Pb₅Te₃I₄ [P1̄] by r2SCAN => electronic dielectric constant 10.44
CsRbFe2Te4 [P2/c] by r²SCAN linear response, mean field => Néel temperature in the mean-field approximation (linear response) 1464 K
SrIr₂B₂ [Fddd] by PBE => calculated density 10.58 g/cm3, energy of cohesion 6.38 eV per atom, density of states at the Fermi level 0.19 per eV per atom
TlB₆ [Pm3̄m] by PBEsol with the coupling to phonons => electronic heat capacity coefficient γel 12.50 mJ/(mol K²)
Mg₂ZnCdHg₂Te₆ [Pmm2], 1 + 1 superlattice by r2SCAN => mean nearest-neighbour (NN) distance of zinc for a coordination number of 4 2.693 angstrom
Ca₂NH [R3̄m] by HSE06@PBE => calculated smallest direct gap 3.210 eV
ZnGeN₂ [P2₁/c] by PBE0@PBE => calculated band gap Eg 3.47 eV [lab value: ZnGeN2 (Pna21): band gap = 3.2 eV]
NbMo₃S₈ [Imm2], -1.6% uniaxial strain along [100] by PBE+D3(BJ) => strain-induced change in total energy 3.205 meV per atom, uniaxial stress (tension positive) -3.489 GPa
CsCuF6 [Pnnm] by r2SCAN => E_hull (compound itself excluded from the hull) 22 meV per atom
BaGaSnBi [I4/mmm] by r2SCAN => calculated density 6.93 g/cm3, E_hull (compound itself excluded from the hull) 61 meV per atom, energy of cohesion 3.14 eV per atom, density of states at the Fermi level 0.41 per eV per atom
B2 KCl [Pm3̄m] by PBEsol => bulk elastic modulus 22 GPa [lab value: bulk modulus = 28.7 GPa (B2, powder, isothermal, high-pressure phase, extrapolated to zero pressure, derivative assumed 4, static compression)]
Ta₃Nb₂WSi₂ [C2] by PBE => atomic volume 16.8 Å³ per atom
NaSrP [P6̄2m] by PBEsol => lowest ω_opt(Γ) (< 0 if imaginary) 90.37 cm⁻¹, lattice thermal conductivity at 300 K, averaged over x, y and z 2.790 W/(m·K), in-plane (⊥ c) lattice thermal conductivity at 300 K 2.595 W/(m·K), κL,c(300 K) 3.180 W/(m·K), isotropic average of the lattice thermal conductivity tensor at 300 K in the absence of isotopic disorder 2.793 W/(m·K)
wurtzite AlN [P63mc], +1% uniaxial strain along [11-20] by PBEsol => lowest ω_opt(Γ) (< 0 if imaginary) 234.2 cm⁻¹, lattice thermal conductivity at 300 K, averaged over x, y and z 296.0 W/(m·K), in-plane (⊥ c) lattice thermal conductivity at 300 K 307.0 W/(m·K), κL,c(300 K) 274.0 W/(m·K), isotropic average of the lattice thermal conductivity tensor at 300 K in the absence of isotopic disorder 296.3 W/(m·K) [lab value: unstrained AlN (2H, P63mc): thermal conductivity = 2.85 W/(cm K); unstrained AlN (wurtzite, P63mc): thermal conductivity = 2.5 W/(cm K), or 250 W/(m K) (single crystal, 300 K), thermal conductivity = 180 W/(m K) (ceramic)]
VWN₂ [P6₃/mmc], no spin by r2SCAN => calculated density 11.58 g/cm3, energy of cohesion 6.39 eV per atom, density of states at the Fermi level 0.43 per eV per atom
Cd₅S₃SeTe [Cm], v_Cd[0] (site 4 of 5), 30-atom cell, from the pure elements by optB88-vdW (remark: doubtful: it includes the strain energy of another functional's geometry) => E_f 3.15 eV